First-principles data

CuAu-ordered AsGa2P
functional: fully quasi-harmonic phonons in HSE06 (with r²SCAN's k-mesh correction)
full-QHA orientation-averaged linear expansion coefficient α_L at room temperature with the HSE06 hybrid functional: 5.6 ppm/K
experimental value: GaP0.5As0.5 (alloy, F-43m): linear thermal expansion coefficient 5.91 10⁻⁶/K (lattice constant measurements)